DFT (PBEsol) gives HgTl2Cl2 (I4/mmm) a conventional cell volume of 345.1 Å³, a number of atoms in the cell of 10 and a volume per atom of 34.51 Å³.

rVV10 predicts that InCl3 (C2/m) has a conventional cell volume of 428.5 Å³, a number of formula units Z of 4 and a volume per atom of 26.78 Å³.

HSE06+D3 predicts that Ge3 Se1 Te2 (P-3m1) has a conventional cell volume (Z = 1) of 141.9 Å³ and a volume per atom of 23.65 Å³.

r²SCAN+rVV10 gives Pb<sub>2</sub>P<sub>2</sub>Se<sub>6</sub> (lead hexaselenohypodiphosphate) (P2<sub>1</sub>/c) a conventional cell volume (Z = 2) of 520.4 Å³.

PET-OMAD-S (machine-learned potential) gives Al2 Au1 Ca1 Pt1 (P4/nmm) a conventional cell volume (10 atoms) of 191.5 Å³.

DFT (PBEsol) gives Mg1 O3 Pt1 (Cmcm) a conventional cell volume (20 atoms) of 202.0 Å³.

PBE+D3(BJ) gives Au1 Ga1 Se1 Te1 (R3m) a conventional cell volume (hexagonal axes) of 300.3 Å³ and a number of atoms in the cell of 12.

r2SCAN meta-GGA gives TaFe2Rh (F-43m) a conventional cell volume of 223.4 Å³ and a number of formula units Z of 4.

rVV10 predicts that Pd1 Se3 Sn1 (P2<sub>1</sub>/m) has a conventional cell volume of 243.2 Å³ and a number of atoms in the cell of 10.

r2SCAN meta-GGA predicts that As1 O1 Y2 (R-3m) has a conventional cell volume (hexagonal axes, Z = 3) of 226.7 Å³.

r²SCAN+rVV10 predicts that Ba2 S8 Ti3 (C2/m) has a conventional cell volume of 639.9 Å³ and a number of atoms in the cell of 26.

r²SCAN+D3(BJ) gives TeAsBr (P63mc) a conventional cell volume of 172.4 Å³ and a number of atoms in the cell of 6.

SevenNet-0 (machine-learned potential) predicts that Co1 Pd3 Pt3 (R3m) has a conventional cell volume (hexagonal axes) of 314.7 Å³ and a number of atoms in the cell of 21.

r²SCAN+U predicts that Ba3 Fe2 In1 O9 (P-3m1) has a conventional cell volume of 196.3 Å³, a number of atoms in the cell of 15 and a volume per atom of 13.09 Å³.

MACE-MPA-0 (machine-learned potential) predicts that Al5 Cs1 S8 (C2/m) has a conventional cell volume of 558.0 Å³, a number of formula units Z of 2 and a volume per atom of 19.93 Å³.

DFT (PBEsol) gives CuAuSn (I4/mmm) a conventional cell volume of 213.7 Å³ and a number of atoms in the cell of 12.

BLYP predicts that Al1 In1 N2 (R3m) has a conventional cell volume (hexagonal axes) of 163.6 Å³ and a number of formula units Z of 3.

PET-MAD-S 1.6 (machine-learned potential) predicts that TlAlMo<sub>2</sub>O<sub>8</sub> (thallium aluminum molybdate) (P-3m1) has a conventional cell volume of 197.3 Å³ and a number of formula units Z of 1.

DFT (PBEsol) predicts that TaWRu4Rh2 (P4/mmm) has a conventional cell volume of 112.7 Å³ and a number of formula units Z of 1.

r²SCAN+rVV10 gives Pt2 Se3 Tl1 (P-3m1) a conventional cell volume of 276.2 Å³ and a number of formula units Z of 2.

r²SCAN+D3 predicts that Fe2GeO4 (Fd-3m) (remark: D3 may have made this false) has a conventional cell volume of 584.6 Å³, a number of formula units Z of 8 and a volume per atom of 10.44 Å³.

r2SCAN meta-GGA gives Ca1 Mg1 Sr2 (P4mm) a conventional cell volume of 174.6 Å³ and a number of atoms in the cell of 4.

r2SCAN meta-GGA predicts that B13 C3 Lu4 Mn4 (Pm) has a conventional cell volume of 217.7 Å³ and a number of atoms in the cell of 24.

HSE06 hybrid DFT predicts that Au4 Ti1 (I4/m) has a conventional cell volume (10 atoms) of 168.9 Å³.